First-principles data

Crystal & Symmetry & Case & Method & Remark & Result \\
\hline
4H-SiC & P6_3mc & O-C pair (O_i–C_Si) & HSE06 & C_Si–O_i(+3) can rearrange into a lower defect; the host may rearrange around C_Si–O_i(+3); C_Si–O_i can rearrange into a lower defect & metastable trap level Et − Ev (2+/3+) 0.17 eV; metastable trap depth Ec − Et (2+/3+) 2.97 eV \\
monoclinic ZrO2 & P21/c & N on O's site next to Ti on Zr's site & HSE06 & N_O–Ti_Zr(+7) may not be converged & metastable trap level Et − Ev (6+/7+) 0.51 eV; metastable trap depth Ec − Et (6+/7+) 4.70 eV \\